First-principles data

Crystal; Space group; Method; Principal EFG component Vzz at the Cu site [×10²¹ V/m²]; Cu-site field-gradient asymmetry parameter; Cu quadrupolar coupling constant CQ (absolute value) [MHz]; Highest ν_NQR(Cu) [MHz]; Principal EFG component Vzz at the Mg site [×10²¹ V/m²]; Mg-site field-gradient asymmetry parameter
Cu6MgO8; Fm-3m, No. 225; r²SCAN; 2.00; 0.18; 10.6; 5.35; 0.28; 0.35